CuGeON(1 1 0) slab in Pmc2_1 by r2SCAN+rVV10 → specific surface energy 1.6 J m⁻²